C₂Mn₆O [P4₂/mnm, #136] by DFT-PBEsol (remark: without LO-TO splitting) → maximum zone-center phonon frequency (no LO-TO splitting) 711 cm^-1
Mg7Al [I4/mmm] by DFT-r2SCAN → D(E_F) 0.36 per eV per atom
Al₇Cu₁₆Er₆ [Fm-3m, #225] by DFT-r2SCAN → volume 15.5 A^3/atom
Pt2Al3 [I4/mmm], on the lattice of Ru2Al3 by HSEsol → calculated bandgap energy 0.00 eV
ZrTaAlC [P63mc] by DFT-HSE06 → calculated bandgap energy 0.00 eV
BaN₈Si₆ [Imm2, #44], conduction-band electrons by r2SCAN + spin-orbit coupling → Seebeck coefficient at 600 K and a carrier concentration of 1e+18 cm⁻³ -660 μV/K, Seebeck coefficient at 600 K and a carrier concentration of 1e+19 cm⁻³ -462 μV/K, Seebeck coefficient at 600 K and a carrier concentration of 1e+20 cm⁻³ -266 μV/K, Seebeck coefficient at 600 K and a carrier concentration of 1e+21 cm⁻³ -92 μV/K
Li3CuNp2S6 [C2/m] by DFT-r2SCAN → V_zz at the Cu nucleus 0.65 ×10²¹ V/m², Cu quadrupolar asymmetry parameter η_Q 0.18, size of the Cu NMR quadrupolar coupling C_Q 3.46 MHz, highest-frequency Cu NQR line 1.74 MHz
Mg₄RbSb₃ [P4/mmm, #123], neutral Mg monovacancy, pure-element reservoirs, 32-atom supercell by PBEsol+D3(BJ) → E_form 2.18 eV
AlMo₃N₅ [Cmc2₁, #36] by DFT-r2SCAN → net magnetization 0.00 μ_B/atom
ordered Hg₀.₅Cd₀.₅Te [R3m, #160] by r2SCAN+rVV10 → formation energy per atom -0.34 eV atom⁻¹
SeSnTe₃Zn₃ [P4/mmm, #123] by DFT-HSE06 → min. optical phonon freq. at Γ (imag. as negative) -114.1 cm^-1
zirconium monotelluride, Te-site Se in a sheet, 1 of 18 replaced by DFT-PBEsol → work function φ 3.66 eV
Au₂Pd₄Pt₃ [C2/m, #12] by DFT-r2SCAN → D(E_F) 1.23 per eV per atom
Ag₄CrPd₅ [R-3m, #166] by DFT-r2SCAN → net magnetization 0.00 μ_B/atom
C₁₅H₁₄CoN₂O₄ [P-1, #2] by r2SCAN+rVV10 → E_hull 168 meV per atom, atomization energy per atom 5.11 eV atom⁻¹, density 1.69 g/cm³
monolayer TiS₃ supported on 1T-TaS₂ by r2SCAN+rVV10 → energy per unit area to separate the interface into unrelaxed slabs 0.301 J/m2, interfacial spacing 3.28 angstrom, work function Φ of the contact 5.20 eV
CrLi₂O₃ [C2/c, #15] by r2SCAN+U → volume 9.9 A^3/atom
Ga₄Sn₂Sr [C2/c, #15] by DFT-r2SCAN → 4d-projected local density of states at the Fermi level per eV per strontium atom 0.13, 4s-projected local density of states at the Fermi level per eV per gallium atom 0.053, 4p-projected local density of states at the Fermi level per eV per gallium atom 0.16, 5s-projected local density of states at the Fermi level per eV per tin atom 0.049, 5p-projected local density of states at the Fermi level per eV per tin atom 0.25
Ag₄AsCd₂In₇Li₆S₂₀ [I-4, #82] by r2SCAN+rVV10 → volume 22.9 A^3/atom
Ca₂CuO₆Te [P2₁/c, #14] by DFT-r2SCAN (remark: elastically unstable) → C11 207 GPa, C12 91.2 GPa, C13 95.2 GPa, C22 198 GPa, C23 102 GPa, C33 290 GPa
B₂O₆PbTi [R-3, #148] by DFT-HSE06 → calculated bandgap energy 3.98 eV
CuHf₆Sb₂ [P-62m, #189] by DFT-r2SCAN → ρλ figure of merit along the worst transport axis 63.1 ×10⁻¹⁶ Ω m²
γ′-vanadium pentoxide, at T = 300 K by DFT-r2SCAN → cutoff frequency for 50% of the phonon heat transport 59 cm^-1, cutoff frequency for 90% of the phonon heat transport 319 cm^-1
AuZn(110) (Pm-3m) on top of PrBr₃(10-10) (P6₃/m) by r2SCAN+rVV10 (remark: this method failed a lab check: work of separation) → ideal work of separation (W_sep) 0.329 J/m2